1. tetragonal YScOSe₂ (space group No. 129): DFT (r2SCAN) electron effective mass 0.42 m₀
2. monoclinic Hg₂PBrCl (space group No. 12), Cl-site S, host decomposition products as atomic reservoirs: r2SCAN+rVV10 with HSE06 band edges defect formation energy of the +3 charge state for E_F at the valence band edge 0.23 eV, defect formation energy of the +2 charge state for E_F at the valence band edge 0.55 eV, defect formation energy of the +1 charge state for E_F at the valence band edge 0.64 eV, defect formation energy of the -1 charge state for E_F at the valence band edge 2.13 eV
3. Bi6Ti3WO18 (space group P1): DFT (r2SCAN) W 5d electron count per atom (filled states) 3.0, W 5d-band center vs. VBM (occupied states) -4.62 eV, O 2p electron count per atom (filled states) 4.9, O 2p-band center vs. VBM (occupied states) -2.51 eV
4. trigonal YCuS₂ (space group No. 156): OFR2 direction-averaged hole mass m_h (harmonic mean) 0.616 m₀
5. L21 FeCo₂Ga, (001) biaxial strain, ε = -1.6%: DFT (r2SCAN) ρ 8.983 g/cm³, mean nearest-neighbor separation 2.446 Å, minimum first-shell distance around Fe 2.446 Å, maximum distance from Fe to its first-shell neighbors 2.446 Å, (001) out-of-plane strain 2.055 %
6. rhombohedral barium arsenate (space group No. 166), H interstitial: r2SCAN with HSE06 band edges ZPL energy for hole capture by the -1 charge state 3.81 eV, E_rel (h⁺ capture at q = -1) 1.53 eV, mean phonon energy E_ph for capture of a hole by the -1 charge state 51 meV, lower bound on the electron–phonon coupling strength (Huang–Rhys S) for hole capture at defect charge -1 29.8, classical barrier for nonradiative hole capture in charge state -1 0.85 eV, PL band maximum ħω_max for radiative capture of a VBM hole in charge state -1 2.28 eV
7. cinnabar-type cadmium telluride (space group No. 152), +0.5% [11̄00] uniaxial strain: DFT (r2SCAN) lattice constant a 4.577 Å, cell length c 10.45 Å, ρ 6.326 g/cm³, mean nearest-neighbor separation 2.871 Å, minimum first-shell distance around Cd 2.870 Å, maximum distance from Cd to its first-shell neighbors 2.875 Å; vs experiment: unstrained CdTe (zincblende, F-43m): density = 5.87 g/cm³
8. monoclinic Pd₈P₂S (space group No. 12): DFT (r2SCAN) N_4d(E_F) of Pd in states/(eV·Pd atom) 0.40, N_3p(E_F) of P in states/(eV·P atom) 0.43, N_3p(E_F) of S in states/(eV·S atom) 0.80
9. orthorhombic PdNiGeSi (space group No. 26): DFT (r2SCAN) electron-phonon mass enhancement parameter λ 0.298, electron mean free path at 300 K 10.42 nm
10. Y5Sc5Si6 (space group Amm2): DFT (r2SCAN) elastic constant C11 155 GPa, elastic constant C12 26.8 GPa, elastic constant C13 28.0 GPa, elastic constant C22 191 GPa, elastic constant C23 51.4 GPa, elastic constant C33 194 GPa
11. triclinic ordered Hf₀.₇₅Zr₀.₂₅O₂ (space group No. 1), O-site Cl, Wyckoff position 1a (0.34, 0.64, 0.6): r2SCAN with HSE06 band edges N_unpaired (q = +1) 0.00, N_unpaired (q = 0) 1, N_unpaired (q = -1) 0.00
12. tetragonal CsGa₃ (space group No. 119): DFT (r2SCAN) E_form -0.23 eV per atom